Calculated properties

1. Fe3 Ga3 Si2 [P-1]: r2SCAN meta-GGA shear modulus 64 GPa, tensile modulus 165 GPa
2. KCrS2 [R-3m]: r2SCAN meta-GGA theoretical minimum direct band gap 1.95 eV
3. Cu1 La2 O6 Pd1 [P2_1/c]: r2SCAN+U electric field gradient (EFG) V_zz at lanthanum nuclei -10.3 ×10²¹ V/m², electric field gradient asymmetry η at the lanthanum nucleus 0.25, absolute value of the nuclear quadrupole coupling constant of lanthanum 51.4 MHz, highest NQR transition frequency for La 10.9 MHz, electric field gradient (EFG) V_zz at copper nuclei -19.8 ×10²¹ V/m², electric field gradient asymmetry η at the copper nucleus 0.07
4. N40O20Si40 glass, electrons trapped by the film itself, mean of the individual site values: HSE06 hybrid DFT (remark: this method failed its lab check in oxides; a learned potential made the glass) effective Hubbard correlation energy U of the defect in the -1 charge state -0.53 eV
5. CuAg4 [I4/mmm]: r2SCAN meta-GGA second-order elastic constant C11 166 GPa, second-order elastic constant C12 71.0 GPa, second-order elastic constant C13 99.4 GPa, second-order elastic constant C33 129 GPa, second-order elastic constant C44 48.1 GPa, second-order elastic constant C66 21.0 GPa
6. Au3 Sn4 U3 [I-43d], neutral point defect Au_Sn, calculated in a cell of 40 atoms: DFT-LDA (remark: not the ground state) density of electronic states g(E) within roughly 0.4 eV on either side of the Fermi level 2.318 states/eV per atom, electron spin polarization in an energy window around E_F 74.12 %, total spin magnetic moment of the cell 20.93 μB, highest spin magnetic moment among all atomic sites 1.694 μB
7. Hf1 Se6 Sn2 [R-3], ε_[11-20] = +3.6%, uniaxial: vdW-DF-cx density of electronic states g(E) within roughly 0.2 eV on either side of the Fermi level 0.162 states/eV per atom
8. Ag1 Sn1 Tb1 [P6_3mc]: r2SCAN meta-GGA electron-phonon coupling strength 0.08, partial λ of the lowest three phonon branches relative to λ_tot 19 %, superconducting transition temperature neglecting 4f magnetic moments 0.00 K, anisotropic superconducting T_c neglecting 4f magnetic moments 0.00 K, electronic heat capacity coefficient renormalised by electron-phonon coupling 0.93 mJ/(K² mol of formula units), N(E_F) for both spins 0.12 per eV per atom
9. Fe3(SO4)2(OH)5·2H2O [P1]: r2SCAN+U+rVV10 and HSE06 (remark: signs depend on the cell's orientation) piezoelectric constant e21 0.06 C/m², piezoelectric constant e22 0.09 C/m², piezoelectric constant e23 0.21 C/m², piezoelectric constant e24 -0.07 C/m², piezoelectric constant e25 0.13 C/m², piezoelectric constant e26 0.02 C/m²
10. Cs2Mg2BiSb [P4mm]: r2SCAN+rVV10 absolute value of the nuclear quadrupole coupling constant of bismuth 47.2 MHz, highest NQR transition frequency for Bi 7.86 MHz, electric field gradient (EFG) V_zz at antimony nuclei -0.91 ×10²¹ V/m², electric field gradient asymmetry η at the antimony nucleus 0.00, absolute value of the nuclear quadrupole coupling constant of antimony 12.0 MHz, highest NQR transition frequency for Sb 3.60 MHz
11. Be1 Mg1 O2 [Pna2_1], point defect Be_i, growth conditions giving the lowest defect formation energy: r2SCAN with HSE06 band edges (remark: further charges may be stable) ΔE_f(q = +2) with the Fermi energy at the VBM -5.81 eV, ΔE_f(q = +1) with the Fermi energy at the VBM -0.40 eV, ΔE_f(q = 0) with the Fermi energy at the VBM 5.25 eV
12. Li2AgSn2 [I41/amd]: r2SCAN meta-GGA a-axis plasma energy 4.7 eV, ω_p (E ∥ c) 3.9 eV
13. cubic Nb3Sn(111) with a fcc Al(111) overlayer: r2SCAN+rVV10 work of separation per unit area 3.39 J/m^2, shortest interatomic distance across the interface 2.63 Å, work function difference (Al minus Nb3Sn) 0.404 eV
14. nickel ditelluride (NiTe2) [Pa-3]: r2SCAN meta-GGA Ni-projected mean phonon frequency 147 1/cm, Te-projected mean phonon frequency 110 1/cm
15. L12 LuAl3 [Pm-3m]: r2SCAN, for the best-conducting or the mean polarisation (remark: above a zero of ε1 at 1.13 eV that is too damped to count) E_pl of the lowest plasmon mode (best-conducting or average polarization) 15.76 eV
16. Ga1 Ta1 Zn2(112) surface [P4/mmm]: r2SCAN meta-GGA surface energy per unit area 1.81 J/m^2
17. Br1 Cu1 H6 N2 [C2/c]: HSE06 hybrid DFT theoretical minimum direct band gap 3.50 eV, theoretical fundamental gap including spin–orbit effects 3.50 eV
18. Au(001)/tungsten carbide-structured MoC(10−10) interface: r2SCAN+rVV10 interface separation energy 2.70 J/m^2, adhesion work (no more than twice the surface energy of the metal) 2.70 J/m^2, contact angle (CA) 20 degrees, interface distance d_int 1.95 Å
19. Au2 In6 Sn1(10-10) surface [P-3m1], t_film = 4.0 Å: DFT (PBEsol) surface energy per unit area 0.70 J/m^2
20. Tl2Sr3O6 [Pbam]: r2SCAN meta-GGA average Bader volume per Tl atom 17.3 Å3, average Bader volume per Sr atom 16.7 Å3, average Bader volume per O atom 15.3 Å3
21. rock-salt americium monoantimonide: r2SCAN+rVV10 barycentre of the filled part of the Sb 5p band referenced to the Fermi energy -1.63 eV
22. Cl1 Dy1 H2 O2 [P2_1/m]: r2SCAN+rVV10 F_vib(50 K) 138 meV atom⁻¹, F_vib(100 K) 136 meV atom⁻¹, F_vib(200 K) 127 meV atom⁻¹, F_vib(298 K) 112 meV atom⁻¹, F_vib(600 K) 33 meV atom⁻¹, F_vib(1000 K) -120 meV atom⁻¹
23. YZrSn [P4/nmm]: r2SCAN meta-GGA average Bader volume per Y atom 18.1 Å3, average Bader volume per Zr atom 21.4 Å3, average Bader volume per Sn atom 39.4 Å3
24. Re1 S4 Zr1 [C2/m], two-dimensional structure, 2L: rVV10 density of electronic states g(E) within roughly 0.2 eV on either side of the Fermi level 0.393 states/eV per atom
25. Au1 Ba1 Mg1 [P4/nmm]: r2SCAN meta-GGA density of electronic states g(E) within roughly 0.2 eV on either side of the Fermi level 0.699 states/eV per atom
26. Mo3S4 on AlN(0001): r2SCAN meta-GGA interface energy E_int 2.11 J/m^2
27. Ag1 As1 F4 [Pmn2_1]: r2SCAN meta-GGA (remark: doubtful: it includes the strain energy of another functional's geometry) formation energy -1.74 eV atom⁻¹
28. zinc orthosilicate-II, point defect C_O, 1/16 substitution: CAM-B3LYP (remark: doubtful) theoretical max. energy gap near E_F 5.843 eV; vs experimental value: undoped Zn2SiO4 (willemite, R-3): band gap 5.4 eV
29. amorphous Al79Ba21 oxide: r2SCAN+rVV10 (remark: a learned potential made the glass; this method failed its lab check; its conductivities tend to be low) harmonic (Allen-Feldman) thermal conductivity at 600 K 1.05 W/m·K
30. Cl3 Fr1 Pb1 [P4/mbm]: r2SCAN+rVV10 shifted to the HSE06 gap static index of refraction (electronic only) 1.93, ε_∞ 3.74, 589 nm refractive index 2.02, static electronic birefringence 0.025, refractive-index anisotropy at 589 nm 0.041, Abbe number V_d 12
31. Cd1 Mg1 Te2 [Pmn2_1]: r2SCAN+rVV10 and r2SCAN strongest IR peak position 244 1/cm, band strength A of the most intense IR absorption 167 km/mol, total infrared intensity 753 km/mol, highest polar longitudinal optical phonon frequency 275 1/cm
32. tetragonal ZrO2(001) with a cubic TaIr3(100) overlayer: r2SCAN+rVV10 (remark: this method failed a lab check: work of separation) work of separation per unit area 2.88 J/m^2